According to r²SCAN+rVV10, Mg(0001)/ZrB2(0001), coincidence cell 2 has a work of separation of 4.39 J m⁻², a d_min (film–substrate) of 2.49 Å and a ΔΦ (Mg relative to ZrB2) of -2.30 eV.
According to DFT (r2SCAN), AgRhF6 [Fm-3m, no. 225] has a silver 4d occupation number per atom of 9.7, a silver 4d band centre (filled states only, valence band top at zero) of -0.98 eV, a rhodium 4d occupation number per atom of 6.4, a rhodium 4d band centre (filled states only, valence band top at zero) of -4.53 eV, a fluorine 2p occupation number per atom of 5.5 and a fluorine 2p band centre (filled states only, valence band top at zero) of -3.82 eV.
At the DFT (r2SCAN) level, Zr4NbC4 [I4/m] shows an imaginary dielectric function ε2 (interband only) at 0.5 eV of 46, an imaginary dielectric function ε2 (interband only) at 0.75 eV of 26, an imaginary dielectric function ε2 (interband only) at 1 eV of 23, an imaginary dielectric function ε2 (interband only) at 1.25 eV of 19, an imaginary dielectric function ε2 (interband only) at 1.5 eV of 14 and an imaginary dielectric function ε2 (interband only) at 2 eV of 16.
According to DFT (r2SCAN), Sr2RhF7 [P21/c] has a centroid of the Sr-projected phonon DOS of 135 cm-1, a centroid of the Rh-projected phonon DOS of 254 cm-1 and a centroid of the F-projected phonon DOS of 294 cm-1.